Calculations on P(010) [Cmce]/HoN(100) [Fm-3m] with r2SCAN+rVV10 yield a work of separation of 0.63 J/m², a shortest distance across of 3.13 Å and an interface dipole of 0.74 eV.
Calculations on Hf2S(0001) [P63/mmc]/SrTe(100) [Fm-3m], fit 2 with r2SCAN+rVV10 (remark: this method failed a lab check: work of separation) yield a work of separation of 1.13 J/m².
Calculations on Fd-3m ScNi2(110) on F-43m CdTe(110) with r2SCAN+rVV10 (remark: this method failed a lab check: work of separation) yield a work of separation of 1.97 J/m².
With r2SCAN+rVV10, we obtain for NaYS2(10-14) [R-3m]/CaS(100) [Fm-3m] a work of separation of 1.23 J/m², a shortest distance across of 2.78 Å and an interface dipole of 0.312 eV.
Calculations on Pm-3m HoMg(110) on Ibam Ba2ZnSb2(010) with r2SCAN+rVV10 (remark: this method failed a lab check: work of separation) yield a work of separation of 0.905 J/m².
With r2SCAN+rVV10, we obtain for ScGe2(010) [Cmcm]/KNdS2(10-14) [R-3m] (remark: this method failed a lab check: work of separation) a work of separation of 0.82 J/m².
Calculations on ScSi(001) [Cmcm]/NiSi(001) [Pnma], fit 2 with r2SCAN+rVV10 yield a work of separation of 2.95 J/m², a shortest distance across of 2.26 Å and a contact potential of -0.904 eV.
Calculations on Ir4Si5(001) [P21/m]/HoAs(100) [Fm-3m] with r2SCAN+rVV10 yield a work of separation of 1.61 J/m², a shortest distance across of 2.34 Å and a contact potential of 0.83 eV.